According to r2SCAN meta-GGA, Mg3Ir3CuGa2 (P-62m) has an ε2^inter(0.5 eV) of 49, an ε2^inter(0.75 eV) of 31, an ε2^inter(1 eV) of 26, an ε2^inter(1.25 eV) of 22, an ε2^inter(1.5 eV) of 22 and an ε2^inter(2 eV) of 14.

According to WC, Ag5AuCu2 (I4/mmm) has a calculated energy gap of 0.0 eV.

According to r2SCAN meta-GGA, a FeGa3(111) slab (P42/mnm, no. 136) (a half layer of Ga termination above Ga, from the bulk band edges) has a surface EA of 4.1 eV.

At the r²SCAN+U level, Mg6MnCrO8 (P4/mmm, no. 123) shows a volume of 10 Å³ per atom.

At the r2SCAN meta-GGA level, Ca2Au4SO7 (P1) (close pair) shows an energy change ΔE on forming the pair from isolated defects of -0.461 eV.

At the r²SCAN+rVV10 level, amorphous Si56Al38Ca6 oxide (remark: a learned potential made the glass) shows a mass per unit volume of 2.44 g/cm3.

According to r²SCAN with HSE06 band edges, N on O's site in Mg2SiO4 (Cmc21) (site 4a at 0 0.01 0.25) (remark: further charges may be stable) has a zero-phonon transition energy for electron capture by the q = 0 defect of 4.21 eV, a reorganization energy for electron capture by the q = 0 defect of 1.77 eV, a mean energy of the phonons coupled to electron capture by a center of charge 0 of 78 meV, a lower bound on the electron–phonon coupling strength (Huang–Rhys S) for electron capture at defect charge 0 of 22.6 and a vertical emission energy for radiative electron capture by the 0 state of 2.44 eV.

According to r2SCAN meta-GGA, the B 1s core level of YB6 (Pm-3m) (reference: ZrB2, in space group 191) has a binding energy with respect to EF of 187.93 eV, a binding energy shift ΔEB of 0.03 eV, an initial-state contribution to the core-level shift of -0.14 eV and a final-state contribution to the core-level shift of 0.17 eV.